| Crystal | Space group | Method | Result |
|---|---|---|---|
| orthorhombic AlCa2Si3 | #44 | DFT (r2SCAN) | ρλ along the worst axis 32.3 ×10⁻¹⁶ Ω m² |
| Zr3Ni2RuGa3 | P-62m | DFT (r2SCAN) | ρλ along the worst axis 59.6 ×10⁻¹⁶ Ω m² |
| rhombohedral Ga3Ni4Si | #146 | DFT (r2SCAN) | ρλ along the worst axis 17.2 ×10⁻¹⁶ Ω m² |
| monoclinic ZnV2 | #11 | DFT (r2SCAN) | ρλ along the worst axis 25.2 ×10⁻¹⁶ Ω m²; transport spin polarization Pt 8 % |